DFT results

r²SCAN+rVV10 run on Ce3TcI3 in P2_1/m finished: magnetization = 0.16 T, spin polarisation at the Fermi level = 47 %
r2SCAN run on Hf2CrPd in P4/mmm finished: magnetization = 0.18 T, spin polarisation at the Fermi level = -36 %
r²SCAN+rVV10 run on BaAg2PuCl8 in P-1 finished: magnetization = 0.14 T
r2SCAN run on CaY2Al in P4/mmm finished: magnetization = 0.076 T, spin polarisation at the Fermi level = 37 %
r2SCAN run on Rb4NaZn3F12 in Im-3m finished: magnetization = 0.041 T, spin polarisation at the Fermi level = -100 %
r²SCAN+rVV10 run on K3Y2PuS6 in C2/m finished: magnetization = 0.19 T
r²SCAN+U run on EuNi2V2O8 in R-3 finished: magnetization = 0.54 T
r2SCAN run on Co2Pd2Pt3 in C2/m finished: magnetization = 0.69 T, spin polarisation at the Fermi level = -50 %
r2SCAN run on Ba4CuSb3O12 in Im-3m finished: magnetization = 0.003 T, spin polarisation at the Fermi level = -86 %
r2SCAN run on Fe3Pt4Cu2 in C2/m finished: magnetization = 1.03 T, spin polarisation at the Fermi level = -38 %
r2SCAN run on Ba2PtInO6 in R-3m finished: magnetization = 0.079 T, spin polarisation at the Fermi level = -100 %
r2SCAN run on Ba2Mg4Zn3In in P-4m2 finished: magnetization = 0.027 T, spin polarisation at the Fermi level = 5 %
r2SCAN run on MnAl10 in Fd-3m finished: magnetization = 0.13 T, spin polarisation at the Fermi level = -9 %
r2SCAN run on ZrNiRhPd in Pmmm finished: magnetization = 0.11 T, spin polarisation at the Fermi level = -69 %
r2SCAN run on La3Cu3Au in Imm2 finished: magnetization = 0.038 T, spin polarisation at the Fermi level = -14 %
r2SCAN run on Fe in Fd-3m finished: magnetization = 2.56 T, spin polarisation at the Fermi level = 25 % [lab value: Fe (α, Im-3m): saturation magnetisation = 2.16 T]